DFT results

We ran r²SCAN+rVV10 on Pm-3m Ni3Si(111) on P-3m1 PtSe2(0001) and found that its work of separation is 1.44 J/m^2, its shortest interatomic distance across the interface is 2.34 angstrom and its contact potential across the interface is 0.19 eV.
When Fm-3m SrSe(100) on R-3m Bi2Te2S(0001) is calculated with r²SCAN+rVV10, the work of separation is 0.30 J/m^2 and the shortest interatomic distance across the interface is 3.58 angstrom.
When sodium iodide (100) deposited on Y6WO12(11-20) is calculated with r²SCAN+rVV10, the work of separation is 0.693 J/m^2, the shortest interatomic distance across the interface is 2.30 angstrom and the interface dipole (ID) is 1.48 eV.
When nickel subsulfide (10-11) deposited on lithium oxide (111) is calculated with r²SCAN+rVV10 (remark: this method failed a lab check: work of separation), the work of separation is 0.552 J/m^2.